{"compound": "SmRu2 (0001) surface", "space_group": "P63/mmc", "system": "Ru termination above Sm and, on the other side, Sm termination above 3 Ru", "method": "DFT (r2SCAN)", "γ_avg [J/m²]": 1.75, "mean tensile surface stress averaged over in-plane directions [N/m]": 2.0}